Compound, Space group, Method, Calculated energy gap [eV]
K2BaAm2O7, "I4/mmm, no. 139", DFT (r2SCAN), 1.23